Pb3ZrTi2O9 in Cm / r2SCAN / stiffness coefficient c11: 119 GPa / stiffness coefficient c12: 66.4 GPa / stiffness coefficient c13: 65.4 GPa / stiffness coefficient c22: 250 GPa / stiffness coefficient c23: 77.7 GPa / stiffness coefficient c33: 229 GPa
triclinic FeMo₂O₈(O₂) in P1̄ / r2SCAN+rVV10 / stiffness coefficient c45: 6.0 GPa / stiffness coefficient c46: 5.4 GPa / stiffness coefficient c56: 0.7 GPa
tetragonal CaRh₄Zn₈ in I4/mmm / r2SCAN / stiffness coefficient c11: 217 GPa / stiffness coefficient c12: 50.0 GPa / stiffness coefficient c13: 79.1 GPa / stiffness coefficient c33: 233 GPa / stiffness coefficient c44: 56.1 GPa / stiffness coefficient c66: 23.2 GPa
hexagonal LaPd₂Al₃ in P6/mmm / r2SCAN / stiffness coefficient c11: 179 GPa / stiffness coefficient c12: 70.2 GPa / stiffness coefficient c13: 77.6 GPa / stiffness coefficient c33: 213 GPa / stiffness coefficient c44: 57.2 GPa
orthorhombic Y₃Sc in Imm2 / r2SCAN / stiffness coefficient c44: 27.3 GPa / stiffness coefficient c55: 26.7 GPa / stiffness coefficient c66: 28.3 GPa
La2CuGe2 in C2/m / r2SCAN / stiffness coefficient c11: 123 GPa / stiffness coefficient c12: 40.7 GPa / stiffness coefficient c13: 39.8 GPa / stiffness coefficient c22: 130 GPa / stiffness coefficient c23: 51.2 GPa / stiffness coefficient c33: 134 GPa
Ca2ScAlSe5 in Cmc21 / r2SCAN / stiffness coefficient c44: 24.2 GPa / stiffness coefficient c55: 30.1 GPa / stiffness coefficient c66: 28.0 GPa
monoclinic La₂IrGe in P2₁/m / r2SCAN / stiffness coefficient c46: -4.9 GPa
TmMoO4F in P21/c / r2SCAN / stiffness coefficient c44: 42.1 GPa / stiffness coefficient c55: 44.7 GPa / stiffness coefficient c66: 43.7 GPa / stiffness coefficient c15: -2.0 GPa / stiffness coefficient c25: 4.1 GPa / stiffness coefficient c35: -11.5 GPa
monoclinic CsSbS₂ in P2₁/c / r2SCAN+rVV10 / stiffness coefficient c46: -0.6 GPa
orthorhombic Zr₂TaRh₃ in Immm / r2SCAN / stiffness coefficient c11: 253 GPa / stiffness coefficient c12: 178 GPa / stiffness coefficient c13: 137 GPa / stiffness coefficient c22: 273 GPa / stiffness coefficient c23: 154 GPa / stiffness coefficient c33: 278 GPa
orthorhombic YMnFeO₅ in Pbam / r2SCAN+U / stiffness coefficient c44: 82.2 GPa / stiffness coefficient c55: 85.9 GPa / stiffness coefficient c66: 82.0 GPa
Ba9Nb10O30 in P-1 / r2SCAN / stiffness coefficient c44: 90.9 GPa / stiffness coefficient c55: 91.1 GPa / stiffness coefficient c66: 113 GPa / stiffness coefficient c14: 0.1 GPa / stiffness coefficient c15: 0.1 GPa / stiffness coefficient c16: 17.1 GPa
Mn3Sn3Te2O16 in Cm / r2SCAN+U / stiffness coefficient c11: 187 GPa / stiffness coefficient c12: 73.6 GPa / stiffness coefficient c13: 73.3 GPa / stiffness coefficient c22: 232 GPa / stiffness coefficient c23: 75.1 GPa / stiffness coefficient c33: 177 GPa
Pd12Au3Sb in P4/mmm / r2SCAN / stiffness coefficient c11: 201 GPa / stiffness coefficient c12: 157 GPa / stiffness coefficient c13: 157 GPa / stiffness coefficient c33: 202 GPa / stiffness coefficient c44: 66.0 GPa / stiffness coefficient c66: 55.9 GPa
monoclinic PtGeSe₄ in C2/m / r2SCAN+rVV10 / stiffness coefficient c46: -6.8 GPa